## HgCu<sub>2</sub>SiS<sub>4</sub> (space group I-42m, no. 121)
PET-MAD-S 1.6 (machine-learned potential) results
unit cell volume: 307.3 Å³
number of formula units Z: 2
volume per atom: 19.20 Å³

## Cr<sub>2</sub>CsF<sub>6</sub> (space group I4<sub>1</sub>/amd, no. 141)
r²SCAN+U results
unit cell volume (36 atoms): 576.7 Å³

## Ru2Ni (space group P-62m)
r²SCAN+rVV10 results
unit cell volume: 74.98 Å³
number of formula units Z: 2

## CdHfN2 (space group P3m1)
r2SCAN results
unit cell volume (4 atoms): 54.56 Å³

## RuNiAl3 (space group I4mm)
r2SCAN results
unit cell volume (10 atoms): 130.5 Å³
volume per atom: 13.05 Å³

## zinc-blende ZrC (space group F-43m, no. 216)
PET-MAD-S 1.6 (machine-learned potential) results
unit cell volume: 131.5 Å³
number of formula units Z: 4
volume per atom: 16.44 Å³

## ScCm<sub>7</sub>Mo<sub>6</sub>O<sub>30</sub> (space group P1, no. 1)
r²SCAN+U results
unit cell volume (44 atoms): 561.4 Å³
volume per atom: 12.76 Å³

## PtGe<sub>2</sub> (space group Pnnm, no. 58)
PET-MAD-S 1.6 (machine-learned potential) results
unit cell volume (Z = 2): 106.9 Å³

## AlWTi (space group P6<sub>3</sub>/mmc, no. 194)
MS2 results
unit cell volume: 92.39 Å³
number of formula units Z: 2

## FeAgS<sub>2</sub>O<sub>8</sub> (space group C2/m, no. 12)
PET-OMat-S (machine-learned potential) results
unit cell volume: 338.1 Å³
number of atoms in the cell: 24

## Ni<sub>4</sub>Mg<sub>2</sub>AsP<sub>3</sub> (space group Amm2, no. 38)
PET-OMat-S (machine-learned potential) results
unit cell volume: 280.1 Å³
number of atoms in the cell: 20

## Sc<sub>3</sub>BSn (space group R-3m, no. 166)
PBEsol results
unit cell volume (hexagonal axes): 292.8 Å³
number of formula units Z: 3

## Pt<sub>2</sub>Mo (space group Immm, no. 71)
PET-OMat-S (machine-learned potential) results
unit cell volume: 92.16 Å³
number of formula units Z: 2

## ZnCu<sub>2</sub>Mg (space group Fm-3m, no. 225)
r2SCAN results
unit cell volume (16 atoms): 216.5 Å³
volume per atom: 13.53 Å³

## PbCaZrRuO6 (space group F-43m)
SevenNet-l3i5 (machine-learned potential) results
unit cell volume (40 atoms): 537.8 Å³

## CdMg (space group P4/mmm, no. 123)
r2SCAN results
unit cell volume: 41.97 Å³
number of atoms in the cell: 2

## Cu<sub>2</sub>Pt (space group P-62m, no. 189)
HSE06 results
unit cell volume (9 atoms): 122.0 Å³

## Pt<sub>2</sub>MnZr (space group Pmmm, no. 47)
PBEsol results
remark: not the ground state
unit cell volume (4 atoms): 61.69 Å³

## CuPd<sub>2</sub>Hf (space group P4/mmm, no. 123)
PBEsol results
unit cell volume (Z = 1): 60.26 Å³

## RuOCl<sub>2</sub> (space group Immm, no. 71)
r²SCAN+rVV10 results
unit cell volume: 145.4 Å³
number of formula units Z: 2

## Mo<sub>3</sub>WTa<sub>2</sub>N<sub>4</sub> (space group P4mm, no. 99)
PBEsol results
unit cell volume: 112.5 Å³
number of formula units Z: 1

## Gd<sub>2</sub>SrO<sub>4</sub> (space group Pnma, no. 62)
r2SCAN results
unit cell volume: 423.6 Å³
number of atoms in the cell: 28

## AlAu<sub>2</sub>Pr (space group Pnma, no. 62)
r2SCAN results
unit cell volume: 338.1 Å³
number of formula units Z: 4

## In6PAs5 (space group C222)
PET-MAD-S 1.6 (machine-learned potential) results
unit cell volume (24 atoms): 670.6 Å³